r2SCAN run on Mg2Pd2TeSeO12 [C2] finished: unit cell volume = 391.5 Å³, number of formula units Z = 2, volume per atom = 10.87 Å³
PBE run on fcc iridium [Fm-3m] finished: unit cell volume = 58.13 Å³, number of atoms in the cell = 4